First-principles data

CdMg3F8 in P2/m, monoclinic
functional: DFT-PBEsol
unit-cell volume: 288.3 Å³
number of formula units Z: 2

CrCdCuF6 in P-31c, trigonal
functional: PBE+U
unit-cell volume: 246.2 Å³
number of formula units Z: 2
volume per atom: 13.68 Å³